According to r2SCAN+rVV10, PdSO4 [Cc] has an average electron effective mass of 1.30 m0.
At the r2SCAN+rVV10 level, CsDyZnTe3 [Cmcm] shows an average electron effective mass of 0.52 m0.
According to r2SCAN+rVV10, KSn2I5 [I4/mcm] has an average electron effective mass of 0.31 m0.
At the DFT (LDA) level, BAlN2 [Pca21] (+3% biaxial strain in the (001) plane) shows an average electron effective mass of 0.64 m0.
At the DFT-PBEsol level, SnBeSeTe [P63mc] (remark: doubtful: the gap is so narrow that the bands may be inverted) shows an average electron effective mass of 0.43 m0.
At the rVV10 level, HfTh2O3I6 [Cm] shows an average electron effective mass of 0.64 m0.
According to r2SCAN+rVV10, RbSiH [P21/m] has an average electron effective mass of 0.30 m0.
At the HISS+SOC level, Na2HOBr [P21/m] shows an average electron effective mass of 0.39 m0.
At the DFT (r2SCAN) level, Na3AgSn2O6 [C2/m] shows an average electron effective mass of 0.32 m0.
According to r2SCAN+U+rVV10, TiAtCl2 [Amm2] has an average electron effective mass of 8.50 m0.
According to DFT (r2SCAN), RbNb2PS10 [Pc] has an average electron effective mass of 7.80 m0.
According to DFT (r2SCAN), SrPdF6 [Fm-3m] (remark: doubtful) has an average electron effective mass of 1.73 m0.
According to r2SCAN+U, MnSnF6 [R-3] has an average electron effective mass of 0.63 m0.
According to r2SCAN+U, Tl2HgUBr6 [P1] has an average electron effective mass of 37.00 m0.
According to r2SCAN+U, Cs2MnF6 [Fm-3m] has an average electron effective mass of 7.40 m0.
According to r2SCAN+D4, Al2NP [Cm] has an average electron effective mass of 0.41 m0.